DFT results

Task: estimate the PET-OMAD-S+D3(BJ) (machine-learned potential) result for Li2AgAuZrS4 (I222).
Answer: lowest optical phonon frequency at Γ (imaginary shown as negative) -28.65 cm-1

Task: estimate the r2SCAN+rVV10 result for K2Ag2TiS4 (C222).
Answer: E_form -1.1 eV per atom

Q: What does r2SCAN with HSE06 band edges give for Mn on Ta's site in B-Ta2O5 (C2/c)?
A: The unpaired-electron count n_unp at a net charge of +1 is 3, the unpaired-electron count n_unp at a net charge of 0 is 2, the unpaired-electron count n_unp at a net charge of -1 is 3, the unpaired-electron count n_unp at a net charge of -2 is 4 and the unpaired-electron count n_unp at a net charge of -3 is 5.

Task: estimate the r²SCAN result for a (001)-oriented Nd3ReO7 surface (Cmcm) (top layer a half-occupied layer of NdRe, then 2 O).
Answer: surface relaxation Δz of the outer Nd atoms (relative to the slab center, outward positive) -0.19 Å and surface relaxation Δz of the outer Re atoms (relative to the slab center, outward positive) -0.18 Å

Q: What does rev-vdW-DF2 give for CO2-III (Cmce) (under 2 GPa)?
A: The directionally averaged hole effective mass (harmonic mean) is 2.420 m_e.

Q: What does r2SCAN+rVV10 give for WMo3Te2Se6 (P3m1)?
A: The F_vib(50 K) is 35 meV per atom, the F_vib(100 K) is 31 meV per atom, the F_vib(200 K) is 15 meV per atom, the F_vib(298 K) is -12 meV per atom, the F_vib(600 K) is -138 meV per atom and the F_vib(1000 K) is -363 meV per atom.

Q: What does r2SCAN with spin–orbit coupling give for electron transport in Ag2SiP2 (I-42d) (remark: The undoped crystal's own electrons and holes change the coefficient by 10 μV/K or more up to 10¹⁸ per cm³ at 600 K and up to 10¹⁹ at 900 K, and the second set's often at heavier doping and lower temperature too. Those values hang on the gap, and on giving electrons and holes the same relaxation time. r2SCAN usually makes a gap too narrow. HSE06 gives these bands a gap of 0.62 eV)?
A: The highest power factor normalised by the relaxation time at 300 K is 3.6 ×10¹⁰ W/(m K² s), the highest power factor normalised by the relaxation time at 600 K is 8.3 ×10¹⁰ W/(m K² s) and the highest power factor normalised by the relaxation time at 900 K is 14 ×10¹⁰ W/(m K² s).

Q: What does r²SCAN give for Ta2Ni9Cu (P4/mmm)?
A: The bulk modulus B0 is 228 GPa.

Task: estimate the r2SCAN+rVV10 result for Rh2GeS5 (P-1).
Answer: computed direct band gap 0.66 eV

Task: estimate the r²SCAN result for ScHfN (P3m1).
Answer: mean imaginary part of the interband dielectric function from 800 to 2500 nm 20

Task: estimate the HSE06 result for Rb3Sm(BO3)2 (P-3m1) (remark: 4f levels left out).
Answer: computed direct band gap 4.37 eV

Task: estimate the r²SCAN result for Mg6Pd2AlGa (Pmm2) (+0.5% uniaxial strain parallel to [010]).
Answer: electronic density of states near the Fermi level (within about 0.2 eV) 0.343 states/eV per atom and σ_uniaxial (tensile > 0) 0.396 GPa

Task: estimate the r²SCAN result for SmRhBi (Pnma).
Answer: Fermi-level DOS including spin-orbit effects 0.57 per eV per atom

Q: What does r2SCAN+rVV10 with HSE06 band edges give for a bilayer with PbBi2Te4 on top of ZrSe2 (remark: this method failed a lab check: barrier for holes)?
A: The valence-band edge of the bottom layer above that of the top layer is -0.336 eV.

Task: estimate the r2SCAN with the coupling to phonons result for NbGe (Pnma) (spin-orbit: if heavy).
Answer: electronic heat capacity coefficient calculated with r2SCAN, after any correction for spin-orbit interaction 8.54 mJ/(mol K²)

Task: estimate the r²SCAN result for silicon incorporated on the aluminum sublattice (Si_Al) in BaMg5Al2 (Immm) (substituted fraction x = 1/16).
Answer: substitution energy -0.5 eV